r2SCAN+rVV10, averaged at 300 K gives TlGaF6 (R-3) an average effective mass of holes of 4.07 m_e.
G0W0 with the Bethe-Salpeter equation (from r2SCAN) predicts that cristobalite-type boron phosphate (I-4) (remark: estimated for the indirect exciton, with the direct one at 10.38 eV) has a theoretical optical energy gap from BSE on top of G0W0 of 10.15 eV.
r2SCAN+rVV10 gives C<sub>11</sub>H<sub>8</sub>Fe<sub>2</sub>O<sub>7</sub>S<sub>2</sub> (P-1) a nearest-neighbour bond length d(H–C) of 1.09 Å, a nearest-neighbour bond length d(C–O) of 1.15 Å, a C–C nearest-neighbor distance of 1.51 Å, a nearest-neighbour bond length d(Fe–C) of 1.76 Å and a nearest-neighbour bond length d(C–S) of 1.82 Å.
r²SCAN predicts that HgCuPO<sub>4</sub> (C2/m) has an electron effective mass m* of 5.00 m_e.
r²SCAN gives the (0 0 1) face of scheelite-type barium tungstate (I4<sub>1</sub>/a) (top layer 2 O, then BaW, from the bulk band edges) a surface electron affinity (EA) of 2.10 eV.
r²SCAN gives Ir-193 Mossbauer data on Ga<sub>3</sub>IrSc<sub>3</sub>Ge<sub>2</sub> (P-62m) an Ir IS vs. Ir metal of 0.50 mm/s.
MPB, on r2SCAN with the gap of HSE06 predicts that Sn<sub>5</sub>AlYCa<sub>2</sub>Sr<sub>3</sub>O<sub>18</sub> (P2<sub>1</sub>/m) has a min. wavelength for anomalous dispersion (negative β<sub>2</sub>) in a waveguide of 586 nm.
PBEsol gives TaBaP<sub>2</sub> (R-3m) a formation energy of -0.83 eV per atom.